Simulation summary

Formula & Symmetry & Functional & Result \\
\hline
NbV2B6 & R-3m & PBEsol & cell volume (hexagonal axes) 222.4 Å³; number of formula units Z 3 \\
monoclinic PbZnCu$_{2}$O$_{4}$ & C2/m, monoclinic & PET-MAD-S 1.6 (machine-learned potential) & volume of the unit cell 214.0 Å³; number of atoms in the cell 16 \\
orthorhombic TaYN$_{2}$O & Ima2, orthorhombic & PBEsol & unit-cell volume (20 atoms) 244.7 Å³ \\
orthorhombic Fe$_{2}$Mn & Fmmm, orthorhombic & PBE & volume of the conventional unit cell 134.4 Å³; number of atoms in the cell 12 \\
trigonal SrBaSi$_{4}$ & P$\bar{3}$m1, trigonal & PET-OMat-S (machine-learned potential) & unit cell volume (6 atoms) 147.9 Å³ \\
olivine cobalt orthosilicate & - & optB88-vdW & unit cell volume (Z = 4) 292.3 Å³; volume per atom 10.44 Å³ \\
monoclinic Al$_{2}$GaScN$_{4}$ & Pm, monoclinic & PW91 & unit cell volume (8 atoms) 95.61 Å³ \\
AuCuAs & P4/nmm & PBE & unit cell volume (Z = 2) 105.1 Å³ \\